Computed values

r2SCAN gives orthorhombic NiSrP2 (Cmcm, no. 63) a DOS at E_F of 0.33 per eV per atom.
sX-LDA predicts that H6SeSBr2 (R3m) (+0.5% biaxial strain in the (0001) plane) has a theoretical band-gap energy of 4.94 eV.
HSE06 gives a H interstitial in γ-Ca3P2O8 a transition level ε(+/−) measured from the VBM of 4.71 eV and a transition level ε(+/−) measured down from the CBM of 2.77 eV.
r²SCAN+rVV10 gives orthorhombic Ta2InTe4 (Imm2, no. 44) a volume-normalised absorption cross-section of a small spherical particle in water over 400–700 nm of 8.9 μm²/μm³ and a volume-normalised absorption cross-section of a small spherical particle in water over 700–1350 nm of 2.5 μm²/μm³.
r2SCAN predicts that tetragonal Rh4MnHf5 (P4/mmm, no. 123) has an ω_p of 5.14 eV, an rms band velocity at the Fermi level of 5.43 ×10⁵ m/s, a product of resistivity and mean free path of 10.4 ×10⁻¹⁶ Ω m², an ω_p,min of 3.09 eV, an ω_p,max of 5.91 eV and a figure of merit ρλ along the optimal transport axis of 7.96 ×10⁻¹⁶ Ω m².
r2SCAN gives orthorhombic Y3O8Se2Cl (Pnma, no. 62) (for T = 300 K) a cubic-to-harmonic force ratio in percent at classical thermal displacements of 15, a four-phonon share of heat-carrying phonon scattering in per cent of 7 and a percentage contribution of tunneling to thermal conductivity of 25.
HSE06 predicts that a H interstitial next to a vacancy on the F sublattice in cubic CaF2 (remark: the atom fills the vacancy; shallow levels aren't counted) has a most negative stable charge state of 0 e.
r²SCAN+rVV10 predicts that amorphous Si59Ba28Mg13 oxynitride with 43% N (remark: a learned potential made the glass) has an average Born effective charge of Ba of 2.67 e, an average Born effective charge of Mg of 2.04 e, an average Born effective charge of N of -2.32 e, an average Born effective charge of O of -1.97 e and an average Born effective charge of Si of 2.97 e.
PBEsol+SOC predicts that MnGa2Al6 (P-62c) has an electronic DOS in a window of about ±0.4 eV centered on the Fermi energy of 0.316 states/eV per atom.
a thermal average over PBEsol's bands (fitted to HSE06's, with spin-orbit coupling) gives LiTaCoGa (F-43m) (carriers: electrons) an electron conductivity effective mass (HSE06) of 2.269 mₑ.
r²SCAN+rVV10 predicts that amorphous Ge20Te52S28 (remark: a learned potential made the glass; its conductivities tend to be high) has a minimum thermal conductivity κ_min at 300 K from the Cahill model of 0.26 W/(m K), a Cahill-Pohl minimum thermal conductivity at high temperature of 0.27 W/(m K), a longitudinal wave velocity of 2.31 km/s and a transverse sound velocity v_t of 1.28 km/s.
r²SCAN with HSE06 band edges predicts that interstitial P in chalcopyrite ZnSiP2 has a number of unpaired electrons in the +2 charge state of 1, a number of unpaired electrons in the +1 charge state of 0.00, a number of unpaired electrons in the 0 charge state of 1 and a number of unpaired electrons in the -1 charge state of 0.00.